Q: What does r2SCAN+rVV10 give for CH7CuN9 (C2/c)?
A: The splitting between the top valence band and the next same-spin band is 0.15 eV.

Task: estimate the DFT-r2SCAN result for NpHS (P6̄m2).
Answer: splitting between the top valence band and the next same-spin band 0.17 eV

Q: What does DFT-r2SCAN give for AuCrS₂ (R3̄m)?
A: The splitting between the top valence band and the next same-spin band is 0.00 eV.

Q: What does r2SCAN+rVV10 give for Li3PuCl8 (R-3m)?
A: The splitting between the top valence band and the next same-spin band is 0.00 eV.